Experimentally, KBH4 (Fm-3m) has a density of 1.17 g/cm³. With r²SCAN, we obtain for KBH<sub>4</sub> (P6<sub>3</sub>mc) a calculated density of 1.10 g/cm3, a decomposition energy ΔE<sub>d</sub> (compound minus competing phases) of 13 meV/atom and a cohesive energy of the solid of 3.17 eV atom⁻¹.
Calculations on delta-TiH2 (Fm-3m) (-1.5% biaxial strain in the (001) plane) with PBEsol yield a density of states within about 0.2 eV of the Fermi energy of 0.490 states/eV per atom, an avg. Fermi velocity v<sub>F</sub> of 2.028 10⁵ m/s, a Drude plasma energy ħω_p averaged over directions of 2.988 eV, an ω<sub>p</sub> (basal plane) of 3.054 eV, an intraband plasma energy for polarisation parallel to the c axis of 2.851 eV and a direction-averaged ρλ of 13.08 10⁻¹⁶ Ω m².